Simulation summary

Crystal & Space group & System & Theory & Result \\
\hline
trigonal Ag1 Te2 Y1 & P3m1 & temperature: 300 & DFT (r2SCAN) & lattice thermal conductivity in its best direction at 300 K by the Boltzmann equation in r2SCAN 1.09 W/(m K); mean lattice thermal conductivity with one isotope of each element at 300 K by the Boltzmann equation in r2SCAN 0.96 W/(m K); share of the heat-carrying phonons' scattering that is by four-phonon collisions at 300 K by the Boltzmann equation in r2SCAN 24.3 %; free path beyond which half of the heat is carried at 300 K by the Boltzmann equation in r2SCAN 32.0 nm; lattice thermal conductivity along a at 300 K by the Boltzmann equation in r2SCAN 1.09 W/(m K); lattice thermal conductivity along b at 300 K by the Boltzmann equation in r2SCAN 1.09 W/(m K) \\
tetragonal Ac1 F1 S1 & P4/nmm & F vacancy defect & r2SCAN with HSE06 band edges & transition level above valence band (+1/0) 2.71 eV; transition level below conduction band (+1/0) 0.21 eV \\
rhombohedral Ac2 Na1 Se6 U1 & R3 & - & r2SCAN+rVV10 & nearest neighbours (U–Se) 2.74 Å; nearest neighbours (Na–Se) 2.85 Å; nearest neighbours (Ac–Se) 3.07 Å \\
Sr3MgTa2O9 & P-3m1 & electrons & r2SCAN+SOC & Seebeck coefficient at 600 K (doping 1e+18 per cm³) -586 μV/K; Seebeck coefficient at 600 K (doping 1e+19 per cm³) -390 μV/K; Seebeck coefficient at 600 K (doping 1e+20 per cm³) -217 μV/K; Seebeck coefficient at 600 K (doping 1e+21 per cm³) -108 μV/K \\